{"formula": "Ti5Mn4Ga", "sg": "P4/mmm", "xc": "DFT-r2SCAN", "absorption cross section per unit volume of a small sphere in water from 400 to 700 nm [μm²/μm³]": 9.4, "absorption cross section per unit volume of a small sphere in water from 700 to 1350 nm [μm²/μm³]": 4.5}
{"formula": "Sr2P2TeO9", "sg": "P-1", "xc": "DFT-r2SCAN", "energy separation between the two highest valence bands [eV]": 0.11}
{"formula": "CsK2MnBr5", "sg": "I4/mcm", "xc": "r²SCAN+U+rVV10", "me* [m_0]": 5.50}
{"formula": "SrBi2O6", "sg": "P-31m", "xc": "DFT-r2SCAN", "net magnetization [μB per atom]": 0.0}